Simulation summary

Calculations on TiGeAs (space group P4/nmm) with DFT (r2SCAN) yield a ρλ along the c-axis of 51.45 10⁻¹⁶ Ω m².